Within r2SCAN+rVV10, Au2Ba3Sb4Zn2 (P-3m1, No. 164) (remark: metallic, and in good metals electrons carry most of the heat) is found to have a bulk over shear modulus of 2.00, a longitudinal sound speed of 3.42 km/s, a transverse sound speed of 1.88 km/s, a mean sound speed of 2.09 km/s, a Debye temperature of 200 K and a minimum lattice thermal conductivity of 0.41 W/(m K). C8H10CdCl2N4 (Pc, No. 7) was studied in r2SCAN+rVV10, where its bulk over shear modulus equals 2.60, its longitudinal sound speed equals 3.28 km/s, its transverse sound speed equals 1.65 km/s, its mean sound speed equals 1.85 km/s, its Debye temperature equals 246 K and its minimum lattice thermal conductivity equals 0.73 W/(m K). Within r²SCAN, BaPt2Sn (Pmmn, No. 59) (remark: metallic, and in good metals electrons carry most of the heat) is found to have a bulk over shear modulus of 2.94, a longitudinal sound speed of 2.98 km/s, a transverse sound speed of 1.44 km/s, a mean sound speed of 1.62 km/s, a Debye temperature of 163 K and a minimum lattice thermal conductivity of 0.37 W/(m K). Within r²SCAN, O6Pb2TiZr (Cm, No. 8) is found to have a bulk over shear modulus of 2.97, a longitudinal sound speed of 4.66 km/s, a transverse sound speed of 2.25 km/s, a mean sound speed of 2.52 km/s, a Debye temperature of 313 K and a minimum lattice thermal conductivity of 0.88 W/(m K). Within r²SCAN, Co3GaMn2 (Cmmm, No. 65) (remark: metallic, and in good metals electrons carry most of the heat) is found to have a bulk over shear modulus of 1.66, a longitudinal sound speed of 5.97 km/s, a transverse sound speed of 3.45 km/s, a mean sound speed of 3.83 km/s, a Debye temperature of 501 K and a minimum lattice thermal conductivity of 1.4 W/(m K). La4FeRu3As4O4 (P-42m) was studied in r²SCAN (remark: metallic, and in good metals electrons carry most of the heat), where its bulk over shear modulus equals 1.96, its longitudinal sound speed equals 4.80 km/s, its transverse sound speed equals 2.65 km/s, its mean sound speed equals 2.95 km/s, its Debye temperature equals 334 K and its minimum lattice thermal conductivity equals 0.81 W/(m K). Within r²SCAN, Ag2Ca2Sc (P4/mbm, No. 127) (remark: metallic, and in good metals electrons carry most of the heat) is found to have a bulk over shear modulus of 2.42, a longitudinal sound speed of 4.04 km/s, a transverse sound speed of 2.08 km/s, a mean sound speed of 2.33 km/s, a Debye temperature of 234 K and a minimum lattice thermal conductivity of 0.52 W/(m K). FeO8P2V (P1, No. 1) was studied in r2SCAN+U, where its bulk over shear modulus equals 4.98, its longitudinal sound speed equals 7.37 km/s, its transverse sound speed equals 2.93 km/s, its mean sound speed equals 3.32 km/s, its Debye temperature equals 432 K and its minimum lattice thermal conductivity equals 1.4 W/(m K). Within r²SCAN, Ti6GeBi2 (P-62m) (remark: metallic, and in good metals electrons carry most of the heat) is found to have a bulk over shear modulus of 2.27, a longitudinal sound speed of 4.86 km/s, a transverse sound speed of 2.56 km/s, a mean sound speed of 2.86 km/s, a Debye temperature of 320 K and a minimum lattice thermal conductivity of 0.78 W/(m K). Co2NiPt (P4/mmm) was studied in r²SCAN (remark: metallic, and in good metals electrons carry most of the heat), where its bulk over shear modulus equals 2.34, its longitudinal sound speed equals 5.24 km/s, its transverse sound speed equals 2.73 km/s, its mean sound speed equals 3.06 km/s, its Debye temperature equals 397 K and its minimum lattice thermal conductivity equals 1.1 W/(m K). MgPo (F-43m, No. 216) was studied in r2SCAN+rVV10, where its bulk over shear modulus equals 3.01, its longitudinal sound speed equals 3.01 km/s, its transverse sound speed equals 1.44 km/s, its mean sound speed equals 1.62 km/s, its Debye temperature equals 146 K and its minimum lattice thermal conductivity equals 0.30 W/(m K). Within r²SCAN, Mg7Pd2Zn2 (C2/m, No. 12) (remark: metallic, and in good metals electrons carry most of the heat) is found to have a bulk over shear modulus of 1.81, a longitudinal sound speed of 5.14 km/s, a transverse sound speed of 2.90 km/s, a mean sound speed of 3.22 km/s, a Debye temperature of 365 K and a minimum lattice thermal conductivity of 0.88 W/(m K). Within r²SCAN, Fe2InPd8 (C2/m, No. 12) (remark: metallic, and in good metals electrons carry most of the heat) is found to have a bulk over shear modulus of 3.17, a longitudinal sound speed of 4.70 km/s, a transverse sound speed of 2.21 km/s, a mean sound speed of 2.49 km/s, a Debye temperature of 301 K and a minimum lattice thermal conductivity of 0.84 W/(m K). C15H13KN2OS2 (P-1) was studied in r2SCAN+rVV10, where its bulk over shear modulus equals 2.74, its longitudinal sound speed equals 3.47 km/s, its transverse sound speed equals 1.72 km/s, its mean sound speed equals 1.93 km/s, its Debye temperature equals 260 K and its minimum lattice thermal conductivity equals 0.79 W/(m K). Within r²SCAN, Ir3Sn2Sr (P6/mmm, No. 191) (remark: metallic, and in good metals electrons carry most of the heat) is found to have a bulk over shear modulus of 1.87, a longitudinal sound speed of 4.52 km/s, a transverse sound speed of 2.52 km/s, a mean sound speed of 2.81 km/s, a Debye temperature of 307 K and a minimum lattice thermal conductivity of 0.71 W/(m K). Within r²SCAN, TaCr2 (P63/mmc) (remark: metallic, and in good metals electrons carry most of the heat) is found to have a bulk over shear modulus of 2.96, a longitudinal sound speed of 5.72 km/s, a transverse sound speed of 2.76 km/s, a mean sound speed of 3.10 km/s, a Debye temperature of 386 K and a minimum lattice thermal conductivity of 1.1 W/(m K).